First-principles data

With r2SCAN meta-GGA, we obtain for Mn2GaC (space group R3m) a DOS(E_F) of 0.41 per eV per atom. Calculations on Pd6AuSb (space group P-6m2) with r2SCAN meta-GGA yield a DOS(E_F) of 0.48 per eV per atom.